DFT results

HSE predicts that a Sb monovacancy in Zr2Pt2GaSb (I-42d) has a (0/+1) defect level above the top of the valence band of 0.63 eV, a donor ionization energy (0/+1) of 0.77 eV, an acceptor ionization energy (-1/0) of 0.84 eV, a (-1/0) defect level below the bottom of the conduction band of 0.56 eV, a (-2/-1) defect level above the top of the valence band of 0.99 eV and a (-2/-1) defect level below the bottom of the conduction band of 0.41 eV.